Q: What does PBEsol give for FeSi-type MnSi?
A: The lattice constant a is 4.470 Å.
Measurements on MnSi (P213) find a = 4.557 Å (cubic).

Q: What does HSE06 give for the Nb-vacancy pair (Nb_Sn–V_Sn) in rutile SnO₂ (remark: Nb_Sn–v_Sn can rearrange into a lower defect)?
A: The transition level above valence band (-2/-3) is 2.20 eV and the transition level below conduction band (-2/-3) is 0.64 eV.

Task: estimate the PBEsol result for Hf₃TiC₂S₂ (P-3m1, #164) (remark: doubtful: the average over energy may be far from the value at the Fermi level itself, and can even change the other way).
Answer: density of states within about 0.4 eV of the Fermi level 0.208 states/eV per atom

Q: What does perturbation theory (r2SCAN) give for Li₅BiS₄ (P2/m, #10) (temperature: 900, bands: hse06, carriers: electrons, doping: 19)?
A: The electronic permittivity, as AMSET was given it is 5.7.